Computed values

With DD-PBE0, we obtain for TiAuGa (F-43m) a theoretical lowest direct bandgap of 1.085 eV.